First-principles data

C<sub>12</sub>H<sub>22</sub>O<sub>4</sub> [P-1] was studied in r2SCAN+rVV10, where its volume of the conventional unit cell (76 atoms) equals 579.9 Å³ and its volume per atom equals 7.630 Å³.